DFT results

HSE06 predicts that a Cr-for-W substitution (Cr_W) in 2H-tungsten(IV) sulfide has a structural relaxation energy after a defect of charge 0 captures an electron of 0.14 eV, a mean energy of the phonons coupled to electron capture by a center of charge 0 of 23 meV and a lower-bound Huang-Rhys factor for capture of an electron by the defect with charge 0 of 6.1.

r2SCAN with HSE06 band edges predicts that a Ba-for-Ge substitution (Ba_Ge) in zinc-blende GeSi in F-43m (remark: further charges may be stable) has a Franck–Condon relaxation energy on hole trapping by the -1 charge state of 0.33 eV, an average phonon energy ⟨ħω⟩ for hole trapping at a defect of charge -1 of 20 meV, a lower bound to the Huang-Rhys S factor for hole capture at a centre in charge state -1 of 16.3 and a crossing-point barrier for nonradiative multiphonon hole capture by the center in charge state -1 of 0.09 eV.

r2SCAN with HSE06 band edges predicts that Te on W's site in BaW2TeO9 in P21 (site 2a at 0.28 0.52 0.26) has a Franck–Condon relaxation energy on hole trapping by the -2 charge state of 1.37 eV, an average phonon energy ⟨ħω⟩ for hole trapping at a defect of charge -2 of 41 meV, a lower bound to the Huang-Rhys S factor for hole capture at a centre in charge state -2 of 33.3 and a PL band width W(300 K) for hole capture by the -2 state of 0.69 eV.